First-principles data

r2SCAN predicts that a (001) slab of monoclinic As₃Cr₄ in Cm (CrAs-terminated, with As beneath) has a workfunction of 4.83 eV.
HSE06 + spin-orbit coupling predicts that monoclinic Hf₃N₄ (hafnium(IV) nitride) in C2/m has an undoped electrical conductivity over relaxation time at 900 K of 0.00010 ×10¹⁸ per Ω m s.
vdW-DF-C09 predicts that Ru2Al3 in I4/mmm has a cell volume per atom of 13.7 Å³ per atom.
r²SCAN with HSE06 band edges predicts that interstitial Al in Al2O3 in Pbcn (in the growth that favours it most) (remark: further charges may be stable) has a formation energy E_f of the defect with charge +3 for a Fermi level at the top of the valence band of -6.70 eV, a formation energy E_f of the defect with charge +2 for a Fermi level at the top of the valence band of -1.94 eV, a formation energy E_f of the defect with charge +1 for a Fermi level at the top of the valence band of 3.77 eV and a formation energy E_f of the defect with charge 0 for a Fermi level at the top of the valence band of 11.22 eV.
HSE06 predicts that Li2PbPdCl8 in P-1 has a calculated band gap of 1.49 eV.
r2SCAN predicts that Y2O2Te in I4/mmm has a shortest Y–O distance of 2.24 Å and a shortest Y–Te distance of 3.44 Å.
PET-OMat-S (machine-learned potential) gives hexagonal Fe₃Ge₂Zn in P6/mmm an elastic modulus C44 of 53.12 GPa, a ν (Hill average) of 0.256, a polycrystalline longitudinal sound velocity of 5.508 km/s, a transverse acoustic velocity v_T in polycrystalline form of 3.156 km/s and an elastic Debye temperature θ_D of 427.3 K.
r2SCAN predicts that a (101) slab of tetragonal GaRh₄Zn₂Zr in P4/mmm (terminated by half a layer of Zn, with Rh beneath) has a workfunction of 4.34 eV.
r²SCAN+rVV10 predicts that monoclinic K₃PaPu₂S₆ in C2/m has a Pa local moment of 1.02 μ_B and a Pu local moment of 4.98 μ_B.
r²SCAN with HSE06 band edges predicts that a N-on-O substitution (N_{O}) in collinsite (Ca₂Mg(PO₄)₂·2H₂O) (crystallographic site 2i, (x, y, z) = (0.07, 0.95, 0.28)) has a (1+/0) charge transition level above the VBM of 1.64 eV, a donor ionization energy (1+/0) of 5.84 eV, an acceptor ionization energy (0/1−) of 3.06 eV and a (0/1−) charge transition level below the CBM of 4.42 eV.
HSE06 + spin-orbit coupling predicts that monoclinic Sb₂Te₃ (antimony(III) telluride) in C2/m has an intrinsic Seebeck coefficient at 300 K of -24 μV/K, an intrinsic Seebeck coefficient at 600 K of -39 μV/K and an intrinsic Seebeck coefficient at 900 K of -50 μV/K.
r2SCAN gives monoclinic Al₂GaZn₂ in C2/m (remark: elastically unstable) an elastic tensor component C46 of -9.4 GPa.
r²SCAN+rVV10 gives monoclinic AcRb₃Te₆Th₂ in C2/m a mean Bader effective charge Q_B of Rb of 0.77 e, a mean Bader effective charge Q_B of Ac of 1.78 e, a mean Bader effective charge Q_B of Th of 1.92 e and a mean Bader effective charge Q_B of Te of -1.32 e.
HSE06 predicts that cubic AlMnO₆Sr₂ in Fm3̄m has a max. abs. magnetic moment per Mn atom (within atomic spheres) of 2.50 μ_B and a max. abs. magnetic moment per O atom (within atomic spheres) of 0.19 μ_B.
r2SCAN gives hexagonal NiPSiZr₂ in P6₃/mmc a phosphorus 3p occupation number per atom of 3.8 and an E_F-referenced center of mass of the occupied P 3p partial DOS of -3.63 eV.
r2SCAN predicts that hexagonal Mg₃RhRu₂Sn₃ in P6̄2m has a plasma energy of 3.57 eV, a root-mean-square Fermi velocity of 4.37 ×10⁵ m/s, a ρ_0λ product of 17.8 ×10⁻¹⁶ Ω m², a plasma frequency along the direction where it is lowest of 3.09 eV, a highest plasma frequency ω_p in any direction of 3.79 eV and a resistivity × MFP along the best axis of 16.2 ×10⁻¹⁶ Ω m².